Calculated properties

crystal	space group	case	method	remark	result
tetragonal GeSc2Se	P4/mmm, #123	temperature: 300	r2SCAN+rVV10	without scattering by electrons; metallic, and in good metals electrons carry most of the heat; the lattice part leaves out scattering by electrons, so may be too high	largest principal value of the r2SCAN BTE lattice thermal conductivity tensor at 300 K 35.69 W m-1 K-1; direction-averaged phonon thermal conductivity of the isotopically pure crystal at 300 K from the Boltzmann transport equation with r2SCAN 38.70 W m-1 K-1; lattice contribution to the thermal conductivity along a at 300 K (Boltzmann transport, r2SCAN functional) 32.89 W m-1 K-1; r2SCAN lattice thermal conductivity κL in the b direction at 300 K from the phonon Boltzmann equation 32.89 W m-1 K-1; lattice thermal conductivity along the c axis at 300 K (BTE, r2SCAN) 35.69 W m-1 K-1
monoclinic ordered Cd0.5Zn0.5Sb0.5As0.5	P21/c, #14	-	r2SCAN	-	largest principal value of the r2SCAN BTE lattice thermal conductivity tensor at 300 K 1.46 W m-1 K-1
monoclinic AgAuO2	P21/c, #14	-	r2SCAN	-	largest principal value of the r2SCAN BTE lattice thermal conductivity tensor at 300 K 8.99 W m-1 K-1
MoO3	Pc	temperature: 300	r2SCAN	-	largest principal value of the r2SCAN BTE lattice thermal conductivity tensor at 300 K 5.02 W m-1 K-1; direction-averaged phonon thermal conductivity of the isotopically pure crystal at 300 K from the Boltzmann transport equation with r2SCAN 4.50 W m-1 K-1; four-phonon scattering fraction for heat-carrying modes at 300 K from the Boltzmann transport equation with r2SCAN 7.9 %; Λ at κ_cum/κL = 0.5 (r2SCAN phonon BTE, 300 K) 12.0 nm; lattice contribution to the thermal conductivity along a at 300 K (Boltzmann transport, r2SCAN functional) 4.86 W m-1 K-1; r2SCAN lattice thermal conductivity κL in the b direction at 300 K from the phonon Boltzmann equation 5.02 W m-1 K-1
chalcopyrite MgP2Si	-	-	r2SCAN	-	largest principal value of the r2SCAN BTE lattice thermal conductivity tensor at 300 K 26.62 W m-1 K-1
4H-GaN	P63mc, #186	-	r2SCAN	-	largest principal value of the r2SCAN BTE lattice thermal conductivity tensor at 300 K 184.27 W m-1 K-1
rhombohedral PtS4Sn	R-3m, #166	temperature: 300	r2SCAN+rVV10	-	largest principal value of the r2SCAN BTE lattice thermal conductivity tensor at 300 K 54.43 W m-1 K-1; direction-averaged phonon thermal conductivity of the isotopically pure crystal at 300 K from the Boltzmann transport equation with r2SCAN 37.68 W m-1 K-1; four-phonon scattering fraction for heat-carrying modes at 300 K from the Boltzmann transport equation with r2SCAN 5.0 %; Λ at κ_cum/κL = 0.5 (r2SCAN phonon BTE, 300 K) 139.3 nm; lattice contribution to the thermal conductivity along a at 300 K (Boltzmann transport, r2SCAN functional) 54.43 W m-1 K-1; r2SCAN lattice thermal conductivity κL in the b direction at 300 K from the phonon Boltzmann equation 54.43 W m-1 K-1
orthorhombic CaO3Zn2	Cmc21, #36	-	r2SCAN	-	largest principal value of the r2SCAN BTE lattice thermal conductivity tensor at 300 K 10.70 W m-1 K-1
monoclinic AgAl2As5Ge2	C2, #5	temperature: 300, grain: 50	r2SCAN	-	largest principal value of the r2SCAN BTE lattice thermal conductivity tensor at 300 K 8.24 W m-1 K-1; direction-averaged phonon thermal conductivity of the isotopically pure crystal at 300 K from the Boltzmann transport equation with r2SCAN 8.12 W m-1 K-1; four-phonon scattering fraction for heat-carrying modes at 300 K from the Boltzmann transport equation with r2SCAN 10.4 %; Λ at κ_cum/κL = 0.5 (r2SCAN phonon BTE, 300 K) 242.1 nm; lattice contribution to the thermal conductivity along a at 300 K (Boltzmann transport, r2SCAN functional) 8.06 W m-1 K-1; r2SCAN lattice thermal conductivity κL in the b direction at 300 K from the phonon Boltzmann equation 7.88 W m-1 K-1
trigonal InS3Si	P-31m, #162	-	r2SCAN+rVV10	-	largest principal value of the r2SCAN BTE lattice thermal conductivity tensor at 300 K 6.85 W m-1 K-1
rhombohedral Cs8In27Sb19	R3, #146	temperature: 300	r2SCAN+rVV10	-	largest principal value of the r2SCAN BTE lattice thermal conductivity tensor at 300 K 0.70 W m-1 K-1; direction-averaged phonon thermal conductivity of the isotopically pure crystal at 300 K from the Boltzmann transport equation with r2SCAN 0.69 W m-1 K-1; four-phonon scattering fraction for heat-carrying modes at 300 K from the Boltzmann transport equation with r2SCAN 9.1 %; Λ at κ_cum/κL = 0.5 (r2SCAN phonon BTE, 300 K) 53.2 nm; lattice contribution to the thermal conductivity along a at 300 K (Boltzmann transport, r2SCAN functional) 0.68 W m-1 K-1; r2SCAN lattice thermal conductivity κL in the b direction at 300 K from the phonon Boltzmann equation 0.68 W m-1 K-1
tetragonal Be2GaLiSe4	I-4, #82	temperature: 300	r2SCAN+rVV10	-	largest principal value of the r2SCAN BTE lattice thermal conductivity tensor at 300 K 19.82 W m-1 K-1; direction-averaged phonon thermal conductivity of the isotopically pure crystal at 300 K from the Boltzmann transport equation with r2SCAN 20.65 W m-1 K-1; four-phonon scattering fraction for heat-carrying modes at 300 K from the Boltzmann transport equation with r2SCAN 6.2 %; Λ at κ_cum/κL = 0.5 (r2SCAN phonon BTE, 300 K) 142.6 nm; lattice contribution to the thermal conductivity along a at 300 K (Boltzmann transport, r2SCAN functional) 19.82 W m-1 K-1; r2SCAN lattice thermal conductivity κL in the b direction at 300 K from the phonon Boltzmann equation 19.82 W m-1 K-1